formula & space group & functional & result \\
\hline
Cu2MnZrS4 & Fmm2 & r2SCAN & volume of the unit cell 649.7 Å³; number of formula units Z 4 \\
GaAu3Te4 & I-42m, no. 121 & PBEsol & volume of the unit cell 469.6 Å³; number of formula units Z 2 \\
Zn3MgTe4 & P-43m, no. 215 & r2SCAN & volume of the unit cell (8 atoms) 238.8 Å³ \\
TaC & F-43m, no. 216 & r2SCAN & volume of the unit cell 111.8 Å³; number of formula units Z 4 \\
GeSnO2Br2 & P4mm, no. 99 & rev-vdW-DF2 & volume of the unit cell 110.9 Å³; number of atoms in the cell 6; volume per atom 18.49 Å³ \\
cubic InN & - & MACE-MPA-0 (machine-learned potential) & volume of the unit cell (8 atoms) 129.7 Å³; volume per atom 16.21 Å³ \\
GeC3 & Pmm2, no. 25 & PBE+D3(BJ) & volume of the unit cell (Z = 2) 93.51 Å³; volume per atom 11.69 Å³ \\
Zr5Si3Sb & P63/mcm, no. 193 & r2SCAN & volume of the unit cell (18 atoms) 351.9 Å³ \\
Sc2RaSi3O10 & P21/m, no. 11 & r2SCAN & volume of the unit cell 404.5 Å³; number of atoms in the cell 32; volume per atom 12.64 Å³ \\
ZnMgO2 & Pm, no. 6 & rigid-ion Morse (force field) & volume of the unit cell 189.5 Å³; number of formula units Z 4 \\
Pb2Sn5Si3 & Imm2, no. 44 & vdW-DF2 & volume of the unit cell 708.6 Å³; number of formula units Z 2 \\
Ca5Tl4Cs6Cl20 & Imm2, no. 44 & r2SCAN+rVV10 & volume of the unit cell (70 atoms) 2264 Å³ \\